Formula & Theory & Remark & Work of separation [J/m²] \\
\hline
HoTl(110) on top of Ca3PN(110) & r2SCAN+rVV10 & this method failed a lab check: work of separation & 1.24 \\